orthorhombic bismuth tantalate (110) with a monoclinic hafnium oxide (10-1) overlayer was studied in r²SCAN+rVV10, where its ideal work of separation equals 1.86 J/m2, its minimum distance across the interface d_min equals 2.04 Å and its potential step due to the interface dipole equals -0.520 eV. Within r²SCAN+rVV10, L12 NbRh₃ (100) with an orthorhombic copper monotelluride (001) overlayer is found to have an ideal work of separation of 1.88 J/m2, a minimum distance across the interface d_min of 2.52 Å and a ΔΦ (CuTe relative to NbRh₃) of -0.262 eV. Within r²SCAN+rVV10, I4/m XeIF7(112) on Fm-3m HfO2(110) is found to have an ideal work of separation of 1.13 J/m2, a minimum distance across the interface d_min of 1.97 Å and a potential step due to the interface dipole of 1.93 eV. Within r²SCAN+rVV10, F-43m YPtSb(100) on I-42d MgGeP2(110) is found to have an ideal work of separation of 1.37 J/m2, a minimum distance across the interface d_min of 2.35 Å and a potential step due to the interface dipole of -0.93 eV. tetragonal barium titanate (100) with a tetragonal silver aluminum sulfide (101) overlayer was studied in r²SCAN+rVV10, where its ideal work of separation equals 1.27 J/m2, its minimum distance across the interface d_min equals 1.76 Å and its potential step due to the interface dipole equals 1.67 eV. hexagonal tantalum diboride (10-12) with a β-Mn-type Mo₃Al₂C (100) overlayer was studied in r²SCAN+rVV10, where its ideal work of separation equals 4.49 J/m2, its minimum distance across the interface d_min equals 1.64 Å and its ΔΦ (Mo₃Al₂C relative to TaB₂) equals 0.17 eV. Within r²SCAN+rVV10, tetragonal tin(IV) fluoride (001) with a fcc copper (100) overlayer, lattice match 2 (remark: this method failed a lab check: work of separation) is found to have an ideal work of separation of 0.588 J/m2. R-3m MgCN2(01-12) on Fm-3m KCl(100) was studied in r²SCAN+rVV10, where its ideal work of separation equals 0.267 J/m2, its minimum distance across the interface d_min equals 2.77 Å and its potential step due to the interface dipole equals 0.662 eV.